Simulation summary

Formula & Space group & Theory & Result \\
\hline
In2GaSb2Bi & Imm2 & PET-MAD-S 1.6 (machine-learned potential) & cell volume 408.4 Å³; number of atoms in the cell 12 \\
Pt$_2$Pd$_4$Ge$_3$ & Amm2 & LDA & conventional cell volume 264.5 Å³; number of atoms in the cell 18; volume per atom 14.69 Å³ \\
AlGa$_2$Fe$_6$ & C2/m & r²SCAN & unit-cell volume (Z = 2) 225.6 Å³ \\
Sn$_3$Pd$_2$Sm$_3$ & Cmcm & PBE & cell volume 793.9 Å³; number of formula units Z 4 \\